Computed values

AuTa4C2Sb (P-6m2, no. 187)
functional: PBEsol
cell volume (Z = 1): 119.9 Å³

intermetallic Nb4Ru8LiIn3 (Pm-3m, no. 221)
functional: r2SCAN
cell volume (Z = 1): 249.0 Å³
volume per atom: 15.56 Å³

Mg3Se2S (Cmc21, no. 36)
functional: PET-OMat-S (machine-learned potential)
cell volume (24 atoms): 613.9 Å³

intermetallic Co15AgSn4 (P4/mmm, no. 123)
functional: r2SCAN
remark: doubtful
cell volume: 263.6 Å³
number of atoms in the cell: 20